| Formula | Space group | Method | Result |
|---|---|---|---|
| monoclinic IO4SrTc | C2/m | r2SCAN+rVV10 | closest Tc–O contact distance 1.71 angstrom; closest Sr–O contact distance 2.48 angstrom; closest Sr–I contact distance 3.23 angstrom |
| tetragonal LaScSn | P4/nmm | r2SCAN | closest Sc–Sn contact distance 3.05 angstrom; closest La–Sn contact distance 3.39 angstrom |